- Sc-Mg-Zn compound Sc$_2$MgZn$_3$ in P$\bar{3}$m1: DFT (r2SCAN) nearest neighbours (Sc–Zn) 2.79 Å, nearest neighbours (Mg–Zn) 2.87 Å
- Cr-Ni-Ir compound Cr$_2$NiIr$_9$ in P4/mmm: DFT (r2SCAN) states at the Fermi level per eV per atom of its element (Cr 3d) 0.64, states at the Fermi level per eV per atom of its element (Ni 3d) 0.97, states at the Fermi level per eV per atom of its element (Ir 5d) 0.75
- thallium yttrium neptunium chloride (Tl$_2$YNpCl$_8$) in P2/m: hybrid DFT (HSE06) calculated band gap 3.3 eV
- barium platinum sulfide (Ba$_6$PtS) in R$\bar{3}$: DFT (r2SCAN) mean Bader basin volume (Ba) 52.4 Å³, mean Bader basin volume (Pt) 52.7 Å³, mean Bader basin volume (S) 38.8 Å³
- Rh-Cu-In compound Rh$_2$CuIn in Fm$\bar{3}$m: DFT (r2SCAN) permittivity at 633 nm (ε1) -2.1, permittivity at 633 nm (ε2) 19
- La-Co-Al compound LaCoAl$_4$ in Cmcm: DFT (r2SCAN) electrons per atom (filled shells, Al 3p) 2.1, band centre from the Fermi level (filled shells, Al 3p) -3.06 eV
- La8Co3Pd2 in C2/m: DFT (r2SCAN) formation energy -0.2 eV/atom
- BiTeCl in P6$_3$mc: r2SCAN+rVV10 and r2SCAN largest longitudinal e 0.32 C/m², largest longitudinal d 9.1 pC/N, largest shear d 14.4 pC/N, size of hydrostatic d 13.5 pC/N, largest longitudinal g 117 mV m/N, largest thickness coupling k2 4.5 %
- yttrium fluoride (YF$_3$) in P6$_3$/m, fluorine interstitial, in the growth that favours it most: r2SCAN with HSE06 band edges formation energy with Fermi level at valence band top (charge +1) 0.71 eV, formation energy with Fermi level at valence band top (charge 0) 2.05 eV, formation energy with Fermi level at valence band top (charge -1) 6.27 eV
- strontium palladium gallium germanide (Sr$_2$Pd$_4$GaGe$_3$) in P$\bar{4}$m2: DFT (r2SCAN) reflectance (450 nm) 51 %, reflectance (550 nm) 69 %, reflectance (633 nm) 73 %, reflectance (650 nm) 73 %
- SrPd2Si in Cmcm: DFT (r2SCAN) volume 21 Å³/atom
- Mg-Pd-Ag-In compound Mg$_3$Pd$_2$AgIn$_3$ in P$\bar{6}$2m: DFT (r2SCAN) mean Bader basin volume (Mg) 6.5 Å³, mean Bader basin volume (Pd) 27.7 Å³, mean Bader basin volume (Ag) 23.4 Å³, mean Bader basin volume (In) 24.6 Å³
- iron ruthenium zinc carbide (Fe$_2$RuZnC) in P4/mmm: hybrid DFT (HSE06) calculated band gap 0.0 eV
- cadmium zinc sulfide (Cd$_3$ZnS$_4$) in P$\bar{4}$3m: r2SCAN+rVV10 surface energy of the lowest termination of (001) 0.753 J/m²
- calcium dysprosium uranium nitride (Ca$_3$Dy$_2$UN$_6$) in C2/m: DFT (r2SCAN) (remark: 4f levels left out) energy above hull 0.0 meV/atom, density 7.20 g/cm³
- Sr-Cu-Zn compound SrCu$_8$Zn$_4$ in I4/mmm: DFT (r2SCAN) volume 14 Å³/atom
- anti-ThCr2Si2-type Gd$_2$BiO$_2$, (001)-oriented surface, top layer half a plane of Bi, then Gd: DFT (r2SCAN) tensile surface stress averaged over directions -0.3 N/m
- RbIBr6 in R-3m: AM05 volume 39 Å³/atom
- Ta-Mn-Ni compound TaMnNi$_{14}$ in P4/mmm: DFT (r2SCAN) magnetisation 0.73 T, spin polarisation at Fermi level -64 %
- ScCo2BSi in I4mm, (100) surface, 3.6 Å film: DFT (r2SCAN) calculated band gap 0.0 eV
- Pb5(PO4)3F in P63/m: DFT (r2SCAN) shear modulus 27.9 GPa, Young's modulus 74.4 GPa, Poisson ratio 0.33, density 7.08 g/cm³, hydrostatic bulk modulus 73.3 GPa, universal anisotropy index 0.12
- K-Hg-Bi compound K$_2$Hg$_2$Bi in Immm: r2SCAN+rVV10 interband ε2 (3 eV) 9.4, interband ε2 (5 eV) 2.1
- titanium oxide (Ti$_4$O$_7$) in C2/m: r2SCAN+U electrons per atom (filled shells, Ti 3d) 2.0, band centre from the valence band top (filled shells, Ti 3d) -4.39 eV, electrons per atom (filled shells, O 2p) 4.9, band centre from the valence band top (filled shells, O 2p) -4.75 eV
- tetragonal molybdenum disilicide (001) on a cubic cesium zirconium chloride (100) substrate: r2SCAN+rVV10 (remark: this method failed a lab check: work of separation) work of separation 0.18 J/m²
- calcium magnesium technetium nitride (CaMg$_2$TcN$_4$) in Pmn2$_1$: DFT (r2SCAN) calculated least direct gap 0.25 eV
- Pb$_4$N$_2$HCl in R$\bar{3}$m: DFT (LDA) density of states within about 0.2 eV of the Fermi level 0.182 states/eV per atom
- LiTlPdF₆ in P4₂nm: DFT (r2SCAN) net magnetic moment 0.0 μB/atom
- TlVO$_2$(SO$_4$)·3H$_2$O in P2$_1$: DFT (r2SCAN) bulk over shear modulus 2.02, longitudinal sound speed 4.03 km/s, transverse sound speed 2.20 km/s, mean sound speed 2.46 km/s, Debye temperature 331 K, minimum lattice thermal conductivity 0.96 W/(m K)
- Co-Rh compound Co$_3$Rh$_5$ in Cmmm: DFT (r2SCAN) net magnetic moment 1.2 μB/atom
- TaNbRu2Co2Al2 in P-4m2, 2 + 2 superlattice: optB88-vdW density of states within about 0.4 eV of the Fermi level 0.644 states/eV per atom, spin polarisation near the Fermi level 36.01 %, largest spin moment on one atom 0.830 μB
- ScSbO$_3$ in C2/c: DFT (r2SCAN) hole mass (along a) 2.1 m_e, hole mass (normal to the ab plane) 3.6 m_e, hole mass (along b) 4.3 m_e
- Al$_2$SeO$_6$ in Pnnm: DFT (r2SCAN) elastic constant (C44) 138 GPa, elastic constant (C55) 120 GPa, elastic constant (C66) 100 GPa